Calculations on Sc2CrAl3 in P63/mmc with DFT-r2SCAN yield an absorption cross section per unit volume of a small sphere in water from 400 to 700 nm of 16 μm²/μm³ and an absorption cross section per unit volume of a small sphere in water from 700 to 1350 nm of 4.0 μm²/μm³.